| formula | symmetry | functional | result |
|---|---|---|---|
| RhPdZnGe | P4mm | r2SCAN | D_calc 10.19 g cm⁻³; average nearest-neighbour interatomic distance 2.600 angstrom; cell parameter a 3.113 angstrom; c lattice constant 5.838 angstrom; mean Ge-site bond distance (CN = 14) 2.810 angstrom |
| GaPOSeS2 | P1 | r2SCAN | D_calc 3.261 g cm⁻³; average nearest-neighbour interatomic distance 1.884 angstrom; cell parameter a 5.267 angstrom; b 5.634 angstrom; c lattice constant 5.797 angstrom; avg. distance from S to its 2 NNs 2.169 angstrom |